Calculated properties

Nb<sub>2</sub>MoO<sub>8</sub> (Cmm2) was studied in DD-r2SCANH with spin-orbit coupling, where its DD-r²SCANH direct–fundamental gap difference E<sub>g</sub>,dir − E<sub>g</sub> equals 0.10 eV. Hg<sub>3</sub>V<sub>2</sub>O<sub>6</sub> (P-1) was studied in DD-r2SCANH with spin-orbit coupling, where its DD-r²SCANH direct–fundamental gap difference E<sub>g</sub>,dir − E<sub>g</sub> equals 0.36 eV. Within DD-r2SCANH, CaSi<sub>6</sub>N<sub>8</sub> (Imm2) is found to have a DD-r²SCANH direct–fundamental gap difference E<sub>g</sub>,dir − E<sub>g</sub> of 0.40 eV. Sr<sub>3</sub>Ge<sub>2</sub>O<sub>7</sub> (I4/mmm) was studied in DD-r2SCANH with spin-orbit coupling, where its DD-r²SCANH direct–fundamental gap difference E<sub>g</sub>,dir − E<sub>g</sub> equals 0.53 eV. Within DD-r2SCANH with spin-orbit coupling, BaMg<sub>2</sub>Sb<sub>2</sub>O<sub>8</sub> (R-3) is found to have a DD-r²SCANH direct–fundamental gap difference E<sub>g</sub>,dir − E<sub>g</sub> of 0.00 eV. Pd<sub>2</sub>S<sub>3</sub> (Pmmn) was studied in DD-r2SCANH with spin-orbit coupling, where its DD-r²SCANH direct–fundamental gap difference E<sub>g</sub>,dir − E<sub>g</sub> equals 0.23 eV. Rb2Si4O9 (P63/m) was studied in DD-r2SCANH with spin-orbit coupling, where its DD-r²SCANH direct–fundamental gap difference E<sub>g</sub>,dir − E<sub>g</sub> equals 0.37 eV. CaI2 (P-3m1) was studied in DD-r2SCANH with spin-orbit coupling, where its DD-r²SCANH direct–fundamental gap difference E<sub>g</sub>,dir − E<sub>g</sub> equals 0.72 eV. ZnGaPS (R3m) was studied in DD-r2SCANH with spin-orbit coupling, where its DD-r²SCANH direct–fundamental gap difference E<sub>g</sub>,dir − E<sub>g</sub> equals 0.22 eV. LaV3O9 (P21/m) was studied in DD-r2SCANH with spin-orbit coupling, where its DD-r²SCANH direct–fundamental gap difference E<sub>g</sub>,dir − E<sub>g</sub> equals 0.00 eV. TiGeO4 (Pmn21) was studied in DD-r2SCANH with spin-orbit coupling, where its DD-r²SCANH direct–fundamental gap difference E<sub>g</sub>,dir − E<sub>g</sub> equals 0.00 eV. Within DD-r2SCANH with spin-orbit coupling, CuMg<sub>2</sub>AlS<sub>4</sub> (Pmn2<sub>1</sub>) is found to have a DD-r²SCANH direct–fundamental gap difference E<sub>g</sub>,dir − E<sub>g</sub> of 0.00 eV. Within DD-r2SCANH with spin-orbit coupling, Ba<sub>3</sub>Bi<sub>2</sub>O<sub>8</sub> (R-3m) is found to have a DD-r²SCANH direct–fundamental gap difference E<sub>g</sub>,dir − E<sub>g</sub> of 0.00 eV.